First-principles data

formula; symmetry; system; method; remark; result
NaLiB2C2; No. 164; -; r²SCAN; -; cell volume per atom 8.5 Å^3/atom
LaScZn2; No. 123; -; r²SCAN; -; "real part of the dielectric constant at a wavelength of 633 nm -0.24; imaginary part of the dielectric function at 633 nm 20"
InHBrI; R3m; on the lattice of YHBrI; r²SCAN+D3(BJ); -; minimum optical phonon frequency ω_min at the Γ point (imaginary modes negative) -114.5 cm-1
Nb2Rh2GaSb; No. 122; recoil-free γ-ray resonance absorption by antimony-121; r²SCAN; -; "Sb isomer shift δ (vs. InSb) 2.69 mm/s; antimony nuclear quadrupole coupling e²Qq -0.75 mm/s; Vzz(Sb) 1.72 ×10²¹ V/m²; EFG asymmetry parameter η at the Sb site 0.00"
Li4NH; No. 88; at 300 K; r²SCAN; -; "median mean free path Λ of thermal energy carriers 17 nm; median group velocity vg of the heat carriers 5.3 km/s; median τ of heat-carrying phonons 2.7 ps"
Co3Cu3Al2; No. 38; -; EAM (force field); -; cell volume per atom 12.7 Å^3/atom
Hf2Ru3Sb2; No. 160; (01-15)-oriented surface, outermost layer Sb, subsurface Ru and Hf, from the bulk band edges; r²SCAN; -; surface EA 3.37 eV
C17H16O2S; No. 2; -; r²SCAN+rVV10; -; CBM effective mass 6.80 m₀
Ca2Rh4AuSb3; P-4m2; -; r²SCAN; metallic, and in good metals electrons carry most of the heat; "bulk modulus divided by modulus of rigidity 4.41; longitudinal acoustic velocity 4.16 km/s; transverse sound velocity 1.74 km/s; Debye velocity 1.96 km/s; Debye temp. 213 K; minimum lattice thermal conductivity 0.56 W/m·K"
ScAgCuCd; No. 216; -; r²SCAN+rVV10; -; cell volume per atom 17.2 Å^3/atom
ScTe; No. 194; -0.8% biaxial strain in the (0001) plane; HSE; -; minimum optical phonon frequency ω_min at the Γ point (imaginary modes negative) 75.88 cm-1
Ce2AlVO6; No. 14; -; r²SCAN+U; -; "mean Bader atomic volume of cerium 16.5 Å³; mean Bader atomic volume of aluminum 3.1 Å³; mean Bader atomic volume of vanadium 7.5 Å³; mean Bader atomic volume of oxygen 11.8 Å³"
CrO(PO4); No. 62; -; r²SCAN+U; -; "elastic tensor component C44 28.9 GPa; elastic tensor component C55 34.4 GPa; elastic tensor component C66 33.9 GPa"
LaMgRu2Ge2; P4mm; -; r²SCAN; -; "mean Bader atomic volume of lanthanum 23.6 Å³; mean Bader atomic volume of magnesium 8.5 Å³; mean Bader atomic volume of ruthenium 19.9 Å³; mean Bader atomic volume of germanium 23.9 Å³"
DyMoO4Cl; No. 12; point defect H_i, in the growth that favours it most; r²SCAN with HSE06 band edges; -; defect formation energy E^f for a mid-gap Fermi level 0.68 eV
α-Al2O3; -; Si_Al–Zr_Al center; r²SCAN; -; "(2+/0) transition level above the valence band 4.62 eV; (0/2−) transition level above the valence band 6.63 eV"